Computed values

With r2SCAN+U, we obtain for Al2VO8P in Amm2 a unit cell volume (Z = 2) of 245.3 Å³.
With r2SCAN+rVV10, we obtain for BeTl2Te2 in P-4m2 a unit cell volume of 144.8 Å³, a number of formula units Z of 1 and a volume per atom of 28.96 Å³.
With PET-MAD-S 1.6 (machine-learned potential), we obtain for SnSi6C in P3m1 a unit cell volume of 153.1 Å³ and a number of atoms in the cell of 8.
Calculations on Cd2Zn2SiGeS8 in C2/m with RPBE+D3 yield a unit cell volume of 560.0 Å³ and a number of formula units Z of 2.
With HSEsol, we obtain for InV2 in I4/mmm a unit cell volume of 91.71 Å³, a number of atoms in the cell of 6 and a volume per atom of 15.28 Å³.
With DFT-r2SCAN, we obtain for NiCoCeP2 in P4/nmm a unit cell volume (10 atoms) of 143.1 Å³.
Calculations on CuCl in P-43m with r2SCAN+rVV10 yield a unit cell volume (Z = 4) of 147.5 Å³.
Calculations on Tl2SCl4Br2 in I4/mmm with DFT (LDA) yield a unit cell volume (Z = 2) of 433.4 Å³.
With r2SCAN+rVV10, we obtain for LaSrAsSe in R3m a unit cell volume (hexagonal axes) of 362.3 Å³, a number of atoms in the cell of 12 and a volume per atom of 30.19 Å³.
With DFT-PBEsol, we obtain for AlCrLa2O6 in P4/mmm (remark: not the ground state) a unit cell volume (Z = 1) of 110.4 Å³.
With DFT-PBEsol, we obtain for RbKCs2S6 in Cm a unit cell volume of 605.4 Å³ and a number of formula units Z of 2.
With AM05, we obtain for CdPbAsSb in I212121 a unit cell volume of 527.1 Å³, a number of atoms in the cell of 16 and a volume per atom of 32.94 Å³.
Calculations on BiIn in P6_3/mmc with DFT-r2SCAN yield a unit cell volume of 118.5 Å³ and a number of formula units Z of 2.
Calculations on CuPt-type AlInP2 with DFT-PBE yield a unit cell volume (hexagonal axes, 12 atoms) of 282.1 Å³.
With PET-OMAD-S (machine-learned potential), we obtain for In3Au2 in P6_3/mmc a unit cell volume (10 atoms) of 228.4 Å³.
With r2SCAN+SOC, we obtain for Nb4Ga3Al in Pmm2 a unit cell volume (8 atoms) of 132.3 Å³.
With r2SCAN+U, we obtain for VAlMn6O16 in Fmmm a unit cell volume (Z = 4) of 888.0 Å³.
With DFT-r2SCAN, we obtain for MnV15Si8O56 in R3 a unit cell volume (hexagonal axes, Z = 3) of 3226 Å³.
With DFT-r2SCAN, we obtain for ZrSe in Pnma a unit cell volume (8 atoms) of 164.3 Å³.
Calculations on Y8C3N in R-3m with optB86b-vdW yield a unit cell volume (hexagonal axes) of 789.8 Å³ and a number of atoms in the cell of 36.
With r2SCAN+rVV10, we obtain for Al2MgSe4 in P-3m1 a unit cell volume of 167.7 Å³ and a number of formula units Z of 1.
With DFT-r2SCAN, we obtain for Al12MoNb2 in Cm a unit cell volume (30 atoms) of 494.1 Å³ and a volume per atom of 16.47 Å³.
With DFT-PBE, we obtain for In5Sn in R32 a unit cell volume (hexagonal axes, Z = 3) of 499.8 Å³.
With DFT (LDA), we obtain for BaN6 in Fddd (remark: doubtful: it relaxed to a cell whose proportions differ from the given one's by over 8%) a unit cell volume (56 atoms) of 888.4 Å³.
With r2SCAN+rVV10, we obtain for MgSb2SiTe6 in R-3 a unit cell volume (hexagonal axes) of 3744 Å³ and a number of formula units Z of 12.
With SevenNet-l3i5 (machine-learned potential), we obtain for NiPtCoFe3 in P4mm a unit cell volume of 71.14 Å³ and a number of formula units Z of 1.
With DFT-PBE, we obtain for WGePt in Amm2 a unit cell volume of 386.7 Å³, a number of atoms in the cell of 24 and a volume per atom of 16.11 Å³.
Calculations on Ti2ThN4 in R-3m with DFT-r2SCAN yield a unit cell volume (hexagonal axes, Z = 3) of 282.7 Å³.
Calculations on CaTa3Mo2N4 in P21/m with DFT-PBE yield a unit cell volume of 246.0 Å³ and a number of atoms in the cell of 20.
With DFT-r2SCAN, we obtain for HgZn7Se7Te in P3m1 a unit cell volume of 388.0 Å³ and a number of atoms in the cell of 16.
With r2SCAN+rVV10, we obtain for GaInSb2 in C2/m a unit cell volume of 513.1 Å³ and a number of formula units Z of 4.
With r2SCAN+rVV10, we obtain for CaNaSb in P4/nmm a unit cell volume (6 atoms) of 206.1 Å³.